Simulation summary

## Zr2TaC2N in I4/mmm
MACE-MPA-0 (machine-learned potential) results
lowest optical-branch frequency at the BZ center (negative for an imaginary mode): 117.8 cm⁻¹